First-principles data

When interstitial H in MgMo3S4 (P-1) is calculated with DD-RSH-CAM, the transition level (+/−) above Ev is 1.55 eV and the transition level (+/−) below Ec is 0.32 eV. When RbMnP3O9 (Pnma) is calculated with r²SCAN+U, the mean atoms-in-molecules (AIM) basin volume for Rb is 26.3 Å3, the mean atoms-in-molecules (AIM) basin volume for Mn is 10.0 Å3, the mean atoms-in-molecules (AIM) basin volume for P is 3.0 Å3 and the mean atoms-in-molecules (AIM) basin volume for O is 16.9 Å3.